orthorhombic Ag1 Se2 Tm1 [P2₁2₁2₁] by r²SCAN -> shear modulus 25 GPa, Young's modulus 67 GPa
Ni5Al, (010) film, about 11 Å thick ({110} on the underlying cubic axes) by r²SCAN -> density of states within about 0.2 eV of the Fermi level 0.929 states/eV per atom, spin polarisation near the Fermi level -52.67 %, largest spin moment on one atom 0.569 μB
ZrTiSe2S2 [P2/m], 2 + 2 superlattice by rev-vdW-DF2 -> volume 22 Å³/atom
rhombohedral Rh2 Se3 [R3̄c] by r²SCAN -> interband ε2 (3 eV) 18, interband ε2 (5 eV) 4.9
monoclinic Bi₂SiO₅ (bismuth metasilicate) [C2/c] by r²SCAN -> rms displacement along one axis at 0 K (Bi) 0.033 Å, rms displacement along one axis at 0 K (Si) 0.043 Å, rms displacement along one axis at 0 K (O) 0.065 Å
LaY2Sn [P4/mmm], 119Sn Mössbauer spectrum by r²SCAN -> isomer shift against CaSnO3 or SnO2 (Sn) 1.66 mm/s, quadrupole splitting (Sn) -0.29 mm/s, field gradient Vzz (Sn) 3.53 ×10²¹ V/m², field gradient's asymmetry (Sn) 0.00
stannite Ag₂ZnSnTe₄ by r²SCAN+rVV10 -> sunlight absorbed by an opaque piece 70 %, daylight through a 10 nm film 59 %, width of hyperbolic range 0.00 eV, mean interband ε2 from 800 to 2500 nm 4.7
orthorhombic Cu5 Ge1 Sc6 [Immm] by r²SCAN -> colour CIELAB (L*) 69, colour CIELAB (a*) 1, colour CIELAB (b*) 5, colour CIELAB (C*) 5
rhombohedral Ca1 Sb2 Ti1 [R3̄m] by r²SCAN+rVV10 -> states at Fermi level with spin-orbit coupling 0.29 per eV per atom
SrMg2H6 [P-31m], -2.25% biaxial strain in the (11-20) plane by r²SCAN -> lowest optical phonon at the zone centre (negative if imaginary) 77.78 cm⁻¹
orthorhombic Au2 Ba2 Bi1 [Immm] by r²SCAN+rVV10 -> electrons per atom (filled shells, Bi 6p) 4.4, band centre from the Fermi level (filled shells, Bi 6p) -2.26 eV
tetragonal Ca1 Ge1 P2 [I4̄2d] by r²SCAN+SOC -> volume 23 Å³/atom